Crystal & Symmetry & Functional & Result \\
\hline
AuMnPt & #44 & PBE & density ρ 15.54 g/cm^3; decomposition energy (negative if stable) 96 meV/atom; E$_{coh}$ 4.38 eV atom⁻¹; electronic DOS g(E$_F$) 0.36 per eV per atom \\
B$_2$FeMnW & #44 & r2SCAN & density ρ 10.74 g/cm^3; decomposition energy (negative if stable) 73 meV/atom; E$_{coh}$ 5.96 eV atom⁻¹; electronic DOS g(E$_F$) 0.19 per eV per atom \\
Br$_{11}$MoO$_2$W$_2$ & #1 & r2SCAN+rVV10 & density ρ 4.81 g/cm^3; decomposition energy (negative if stable) 22 meV/atom; E$_{coh}$ 3.72 eV atom⁻¹ \\
Ba$_2$Rh$_7$Y$_2$ & #164 & PBE & density ρ 8.02 g/cm^3; E$_{coh}$ 5.16 eV atom⁻¹; electronic DOS g(E$_F$) 0.88 per eV per atom \\
LiNbN2 & C2/c & r2SCAN+rVV10 & density ρ 5.28 g/cm^3; decomposition energy (negative if stable) -38 meV/atom; E$_{coh}$ 5.68 eV atom⁻¹ \\
BIr$_2$KSi & #107 & r2SCAN & density ρ 7.81 g/cm^3; E$_{coh}$ 5.63 eV atom⁻¹; electronic DOS g(E$_F$) 0.03 per eV per atom \\
B$_4$CeTi & #65 & r2SCAN & density ρ 5.85 g/cm^3; decomposition energy (negative if stable) 116 meV/atom; E$_{coh}$ 6.29 eV atom⁻¹; electronic DOS g(E$_F$) 0.35 per eV per atom \\
BaCo$_2$KO$_5$ & #8 & r2SCAN+U & density ρ 4.38 g/cm^3; decomposition energy (negative if stable) 96 meV/atom \\
FeK$_2$Se$_2$ & #72 & r2SCAN & density ρ 3.35 g/cm^3; decomposition energy (negative if stable) 5 meV/atom; E$_{coh}$ 3.34 eV atom⁻¹ \\
hexagonal antiperovskite Ba$_3$NSb & - & r2SCAN+rVV10 & density ρ 5.59 g/cm^3; decomposition energy (negative if stable) -148 meV/atom; E$_{coh}$ 3.99 eV atom⁻¹ \\
CsGaPd$_5$Te$_2$ & #123 & r2SCAN+rVV10 & density ρ 8.25 g/cm^3; decomposition energy (negative if stable) -1 meV/atom; E$_{coh}$ 4.06 eV atom⁻¹; electronic DOS g(E$_F$) 0.36 per eV per atom \\
AlC$_2$LiN$_4$ & #60 & r2SCAN & density ρ 2.40 g/cm^3; decomposition energy (negative if stable) -5 meV/atom; E$_{coh}$ 5.60 eV atom⁻¹ \\
Ba2Ag & Fm-3m & r2SCAN & density ρ 4.75 g/cm^3; decomposition energy (negative if stable) 63 meV/atom; E$_{coh}$ 2.43 eV atom⁻¹; electronic DOS g(E$_F$) 1.30 per eV per atom \\
As$_2$Si$_4$Sr & #65 & r2SCAN & density ρ 3.69 g/cm^3; decomposition energy (negative if stable) 98 meV/atom; E$_{coh}$ 4.10 eV atom⁻¹; electronic DOS g(E$_F$) 0.07 per eV per atom \\
Cu2TiS4 & P-3m1 & r2SCAN & density ρ 4.09 g/cm^3; decomposition energy (negative if stable) 9 meV/atom; E$_{coh}$ 4.27 eV atom⁻¹; electronic DOS g(E$_F$) 0.40 per eV per atom \\
Al$_2$LaMn$_2$ & #139 & r2SCAN & density ρ 4.84 g/cm^3; E$_{coh}$ 3.77 eV atom⁻¹; electronic DOS g(E$_F$) 0.385 per eV per atom \\